First-principles data

crystal, symmetry, theory, Wulff shape elongation, flatness of the Wulff polyhedron, dominant facet family's share of the equilibrium crystal shape (ECS) area [%], ⟨γ⟩_Wulff [J/m²], 5 nm particle formation energy [eV atom⁻¹], Wadell sphericity of the Wulff polyhedron
Ta4MoC4, I4/m, r²SCAN, 1, 1.018, 66, 2.08, -0.394, 0.81